DFT results

antiperovskite Sr3SnO (space group Pm-3m), O monovacancy, in the growth environment that most promotes this defect; r²SCAN+rVV10 with HSE06 band edges (remark: further charges may be stable); formation energy with Fermi level in mid gap: 0.66 eV
monoclinic CaGa2O4, Ga-site Cr, lattice site 4e (0.24, 0.06, 0.37), growth environment where the defect forms most readily; r²SCAN with HSE06 band edges; formation energy with Fermi level in mid gap: 0.56 eV
tetragonal CsAg5Te3 (space group P4_2/mnm), Te-site Sb, 8i site, fractional coordinates 0.18, 0.61, 0, growth regime where this defect forms most readily; r²SCAN+rVV10 with HSE06 band edges; formation energy with Fermi level in mid gap: 0.57 eV
tetragonal KNaNdTaO5 (space group P4/nmm), O-site F, 8j position, fractional coordinates 0.02, 0.02, 0.67, at the defect's most favourable allowed chemical potentials; r²SCAN with HSE06 band edges (remark: further charges may be stable); formation energy with Fermi level in mid gap: -0.68 eV
SrZr(PO4)2 (space group P-1), Ho on Sr's site, in the growth that favours it most; r²SCAN with HSE06 band edges (remark: further charges may be stable); formation energy with Fermi level in mid gap: 0.72 eV
4H-SiC, Cl at an interstitial site, in the growth environment that most promotes this defect; r²SCAN with HSE06 band edges; formation energy with Fermi level in mid gap: 9.91 eV
tetragonal Ba2GeSb4S10 (space group P4_2/mbc), Ge-site Al, in the growth environment that most promotes this defect; r²SCAN+rVV10 with HSE06 band edges; formation energy with Fermi level in mid gap: 0.17 eV
Cu2HgGeSe2S2 (space group C2), Sb on Ge's site, in the growth that favours it most; r²SCAN with HSE06 band edges; formation energy with Fermi level in mid gap: 0.97 eV